According to r2SCAN meta-GGA, Zr3Ir2PdZn2Al in Amm2 has an ω<sub>p</sub> of 3.52 eV, an rms band velocity at the Fermi level of 3.36 ×10⁵ m/s, a bulk resistivity × electron mean free path of 15.5 ×10⁻¹⁶ Ω m², an ω<sub>p</sub>,min of 2.93 eV, a ħω_p (max) of 4.47 eV and a ρλ product along the best axis of 11.2 ×10⁻¹⁶ Ω m². According to r2SCAN meta-GGA, G-phase Sc<sub>6</sub>Ni<sub>16</sub>Ge<sub>7</sub> (remark: the magnetic order is undecided) has a magnetic moment of 0.03 Bohr magnetons per atom.